- Cr2TeS2 (P-1): r²SCAN cell volume 203.2 Å³, number of atoms in the cell 10
- GaZnHf₄N₂ (P6̄m2): SOGGA11 unit-cell volume 127.4 Å³, number of atoms in the cell 8, volume per atom 15.92 Å³
- TlHg₂As₂ (R3̄m): rev-vdW-DF2 volume of the unit cell (hexagonal axes, Z = 3) 401.1 Å³
- NiIrSi₂ (Pmm2): PET-OMat-S (machine-learned potential) unit cell volume 51.16 Å³, number of atoms in the cell 4
- Rh₂SrSb₂ (P4/nmm): r²SCAN unit cell volume 221.2 Å³, number of atoms in the cell 10
- K₃BF₆ (Fm3̄m): HSE06 unit cell volume 561.6 Å³, number of formula units Z 4
- Ni₁₂PdFe₃ (P4/mmm): r²SCAN volume of the unit cell (Z = 1) 176.9 Å³, volume per atom 11.06 Å³
- Ta₃SI₆Br (P3m1): r²SCAN+rVV10 unit cell volume (Z = 1) 329.7 Å³